DFT results

When R-3m NaHoS2(10-14) on Pnma Sb2S3(100) is calculated with r2SCAN+rVV10, the interface separation energy is 0.295 J/m^2, the shortest interatomic distance across the interface is 2.88 Å and the interface dipole Δ is 0.0778 eV.

We ran r2SCAN on the 197Au Mössbauer spectrum of Ni2Au in Fd-3m and found that its quadrupole splitting (QS) at the Au site is 0.00 mm/s.

We ran r2SCAN on Fe₂Zn in I4/mmm, No. 139 and found that its total magnetic moment per atom is 1.71 μB per atom.

We ran r2SCAN on MnV₂Se₄ in C2/m, No. 12 (T/K = 600) and found that its wavenumber below which modes carry 50% of the heat in a polycrystal with 100 nm grains is 72 cm^-1 and its wavenumber below which modes carry 90% of the heat in a polycrystal with 100 nm grains is 135 cm^-1.

We ran r2SCAN on NbAuZn in I4mm and found that its computed bandgap energy is 0.00 eV.

We ran r2SCAN on MnFeSi2 in P21 and found that its volume per atom is 11.3 Å^3/atom.

We ran r2SCAN on MnN in F-43m, No. 216 and found that its C11 is 193 GPa, its C12 is 139 GPa and its C44 is 48.8 GPa.

We ran r2SCAN on NiTa2N3 in P63/mcm and found that its modulus of elasticity in shear is 183 GPa and its modulus of elasticity is 459 GPa.

When eta-carbide W₃Mn₃C is calculated with r2SCAN, the local magnetic moment on W is -0.09 Bohr magnetons.

We ran r2SCAN+rVV10 and r2SCAN on NaBaP in P-62m and found that its effective LO phonon energy ħω_LO is 31 meV.

We ran r2SCAN on ordered Ta₀.₅Nb₁.₅CoSi₂ in C2, No. 5 and found that its Debye temperature (elastic) is 568.6 K.

We ran r2SCAN+U shifted to the HSE06 gap on Li₄FeCr₃O₈ in C2/m, No. 12 and found that its refractive index n at 589 nm for polarisation normal to (100) is 1.98, its b-axis refractive index at 589 nm is 2.17 and its refractive index at 589 nm for light polarized along c is 2.18.